## amorphous Fe0.64B0.23Y0.13
DFT-r2SCAN results
remark: a learned potential made the glass; this method failed its lab check
phonon thermal conductivity at 300 K: 0.65 W m-1 K-1

## amorphous Fe0.69B0.17Co0.14
DFT-r2SCAN results
remark: a learned potential made the glass; this method failed its lab check
phonon thermal conductivity at 300 K: 0.95 W m-1 K-1